First-principles data

At the DFT-LDA level, TlK2InCl4 in P2/m (remark: doubtful) shows a harmonic mean of the directional hole effective masses of 2.066 m₀.
According to r2SCAN meta-GGA, YIn2GaN4 in Pmm2 (remark: doubtful) has a harmonic mean of the directional hole effective masses of 1.402 m₀.